First-principles data

cubic FeMoV$_2$ (Fm-3m); HSE06; minimum optical phonon frequency ω$_{min}$ at the Γ point (imaginary modes negative): 236.6 1/cm
tetragonal PTa (I4$_1$md), +1.6% biaxial strain in the (001) plane, other dimensions held; LDA; minimum optical phonon frequency ω$_{min}$ at the Γ point (imaginary modes negative): 139.7 1/cm
orthorhombic Au$_2$BrCs$_3$ (Immm), at 4 GPa; PET-OMat-S (machine-learned potential) (remark: doubtful: it relaxed to a cell whose proportions differ from the given one's by over 8%); minimum optical phonon frequency ω$_{min}$ at the Γ point (imaginary modes negative): 11.19 1/cm
monoclinic AgAu$_4$In (C2/m), -1.6% uniaxial strain along [001]; PBEsol; minimum optical phonon frequency ω$_{min}$ at the Γ point (imaginary modes negative): 52.80 1/cm
orthorhombic ordered CdS$_{0.75}$Se$_{0.25}$ (Pmm2); SOGGA; minimum optical phonon frequency ω$_{min}$ at the Γ point (imaginary modes negative): 41.19 1/cm
rhombohedral AlN (R3m), at 2.5 GPa; r²SCAN; minimum optical phonon frequency ω$_{min}$ at the Γ point (imaginary modes negative): 144.9 1/cm; direction-averaged lattice contribution to the thermal conductivity at room temperature: 243.0 W m⁻¹ K⁻¹; lattice thermal conductivity perpendicular to the c axis at room temperature: 269.1 W m⁻¹ K⁻¹; direction-averaged lattice contribution to the thermal conductivity at room temperature with every element isotopically pure: 243.3 W m⁻¹ K⁻¹; vs expt.: AlN (P63mc) at ambient pressure: thermal conductivity 180 W/(m K) (substrate ceramic); AlN (wurtzite, P63mc) at ambient pressure: thermal conductivity 2.85 W/(cm K), or 285 W/(m K) (300 K, highest measured value)
tetragonal CGa$_2$Mn$_2$Y (P4/mmm), -2% uniaxial strain along [100]; PBEsol; minimum optical phonon frequency ω$_{min}$ at the Γ point (imaginary modes negative): 137.6 1/cm
monoclinic Ba$_2$Br$_2$CN$_2$ (C2/m); r²SCAN; minimum optical phonon frequency ω$_{min}$ at the Γ point (imaginary modes negative): 61.82 1/cm; average high-frequency dielectric constant: 3.188; zero-frequency electronic refractive index (directional average): 1.785
tetragonal AlPd$_6$Ta (P4/mmm); PBEsol; minimum optical phonon frequency ω$_{min}$ at the Γ point (imaginary modes negative): 108.1 1/cm; 300 K lattice-scattering resistivity in the basal plane: 15.74 uOhm cm; phonon contribution to the c-axis resistivity at room temperature: 15.82 uOhm cm; electron-phonon coupling constant λ: 0.067; mean free path of electrons at room temperature: 36.40 nm
orthorhombic Au$_3$F$_2$S (Immm), +0.8% uniaxial strain along [100]; rVV10; minimum optical phonon frequency ω$_{min}$ at the Γ point (imaginary modes negative): -95.68 1/cm
hexagonal CdPbSSe (P6$_3$mc), at 1 GPa; rVV10; minimum optical phonon frequency ω$_{min}$ at the Γ point (imaginary modes negative): 13.82 1/cm
tetragonal AsIn$_3$P$_2$ (P-4m2); r²SCAN; minimum optical phonon frequency ω$_{min}$ at the Γ point (imaginary modes negative): 43.57 1/cm; direction-averaged lattice contribution to the thermal conductivity at room temperature: 31.70 W m⁻¹ K⁻¹; lattice thermal conductivity perpendicular to the c axis at room temperature: 34.17 W m⁻¹ K⁻¹; lattice thermal conductivity in the c direction at room temperature: 26.76 W m⁻¹ K⁻¹; direction-averaged lattice contribution to the thermal conductivity at room temperature with every element isotopically pure: 31.80 W m⁻¹ K⁻¹